We ran DFT (r2SCAN) on Au2CuNi [#65] (remark: metallic, and in good metals electrons carry most of the heat) and found that its bulk-to-shear modulus ratio is 3.83, its longitudinal sound velocity is 3.87 km s⁻¹, its sound velocity vT (shear mode) is 1.70 km s⁻¹, its vm is 1.92 km s⁻¹, its TD is 236 K and its minimum lattice thermal conductivity κ_min is 0.69 W/m-K.